[SevenNet-l3i5 (machine-learned potential)] LiKSO₄ [I4̄, #82]: unit cell volume = 231.2 Å³, number of formula units Z = 2
[PET-MAD-S 1.6 (machine-learned potential)] Sc2InB3N6 [Amm2]: volume of the conventional unit cell (24 atoms) = 249.0 Å³, volume per atom = 10.38 Å³